Simulation summary

compound  space group  theory  result
Al2Ni  P-3m1  PBEsol  unit-cell volume (Z = 1) 40.55 Å³
MgZn2S3  P3m1  MACE-MPA-0 (machine-learned potential)  unit cell volume (Z = 1) 127.3 Å³